Computed values

formula & theory & remark & supersaturation of the dopant [eV] \\
\hline
Be-doped diamond (C) with a dopant concentration of 10^18.75 cm⁻³, annealed at 575 °C after growth at 900 °C and a hydrogen pressure of 10^−3 bar & VASP (PBEsol with hybrid band edges) & hydrogen from H2 or its compound with the anion, whichever gives it the lower chemical potential & 3.57 \\